We ran r2SCAN meta-GGA on TaNbAs2O10 (Amm2) and found that its conventional cell volume is 412.5 Å³ and its number of formula units Z is 2.
We ran DFT (PBE) on GaAl3B2As6 (P1) and found that its cell volume (12 atoms) is 241.9 Å³.
When HgIn4P4Te (R3m) is calculated with r2SCAN meta-GGA, the cell volume V (hexagonal axes) is 821.8 Å³ and the number of atoms in the cell is 30.
When SnSi5C6 (P3m1) is calculated with SevenNet-l3i5 (machine-learned potential), the conventional cell volume (12 atoms) is 137.1 Å³ and the volume per atom is 11.43 Å³.
We ran r2SCAN meta-GGA on MnFe2Ni4Ga (Amm2) and found that its volume of the unit cell (16 atoms) is 188.6 Å³.
We ran MACE-MPA-0 (machine-learned potential) on HfSnO4 (P-4m2) and found that its cell volume (6 atoms) is 69.03 Å³.
We ran MACE-MPA-0 (machine-learned potential) on ordered CuSn0.5Si0.5P2 (I-4) and found that its unit cell volume (16 atoms) is 319.6 Å³.
When MnFePtCo (P4mm) is calculated with DFT (PBEsol) (remark: doubtful), the conventional cell volume (4 atoms) is 49.57 Å³ and the volume per atom is 12.39 Å³.
When NiCu2GeP4 (P2_1) is calculated with r2SCAN+rVV10, the cell volume is 1242 Å³ and the number of atoms in the cell is 80.
When NbVSi (P-62m) is calculated with r2SCAN meta-GGA, the volume of the conventional unit cell (9 atoms) is 133.8 Å³.
When CdInNO (Pmc2_1) is calculated with HSE06 hybrid DFT, the volume of the conventional unit cell is 127.9 Å³, the number of atoms in the cell is 8 and the volume per atom is 15.99 Å³.
We ran r2SCAN meta-GGA on SrAl2S4 (I422) and found that its cell volume is 330.8 Å³ and its number of formula units Z is 2.